Simulation summary

compound & space group & functional & ΔE_hull [meV atom⁻¹] & cohesive energy (E_coh) [eV per atom] & electronic density of states at the Fermi level N(E_F) [per eV per atom] & Sommerfeld parameter γ from the bare DOS at E_F [mJ/(mol K²)] & calculated density [g/cm3] & formation enthalpy with spin-orbit coupling [eV per atom] \\
\hline
Sr₄AuGa & P4/mmm & r²SCAN+rVV10 & 43 & 2.85 & 0.59 & 8.34 & 4.74 & -0.413 \\